{"compound": "strontium cobalt manganese oxide (Sr2CoMnO5)", "space_group": "Pmc21, No. 26", "method": "DFT (r2SCAN)", "largest atomic moment [μB]": 3.09, "magnetisation [T]": 0.00, "lead of parallel spins over the best other order [meV per magnetic atom]": -134}